DFT results

BiScLi [F-43m, #216] | DFT (r2SCAN) | magnetic moment 0.00 μB/atom
GaNiU [P-62m, #189] | DFT (r2SCAN) | formation energy -0.41 eV/atom
SnNaRbGeO5 [P2_1/c, #14] | r2SCANh | magnetic moment 0.00 μB/atom
PtPd8Ba3 [R-3m, #166] | DFT (r2SCAN) (remark: metallic, and in good metals electrons carry most of the heat) | bulk over shear modulus 3.24 | longitudinal sound speed 3.75 km/s | transverse sound speed 1.75 km/s | mean sound speed 1.97 km/s | Debye temperature 215 K | minimum lattice thermal conductivity 0.54 W/(m K)
IrRuSi2 [Cm, #8], recoil-free γ-ray resonance absorption by ruthenium-99 | DFT (r2SCAN) | isomer shift against Ru metal (Ru) -0.47 mm/s | quadrupole coupling (Ru) -0.50 mm/s | field gradient Vzz (Ru) -6.49 ×10²¹ V/m² | field gradient's asymmetry (Ru) 0.19
Y5Ge2Bi2 [Cmce, #64] | r2SCAN+rVV10 | reflectance (450 nm) 38 % | reflectance (550 nm) 43 % | reflectance (633 nm) 45 % | reflectance (650 nm) 45 %
Pt2Te [Cmcm, #63] | r2SCAN+rVV10 | absorption of a small sphere in water (400 to 700 nm) 15 μm²/μm³ | absorption of a small sphere in water (700 to 1350 nm) 4.4 μm²/μm³
Ga2La4O9 cuspidine | DFT (r2SCAN) | electron mass (at 2° from a) 0.56 m_e | electron mass (along b) 0.57 m_e | electron mass (at 2° from the normal to the ab plane) 0.58 m_e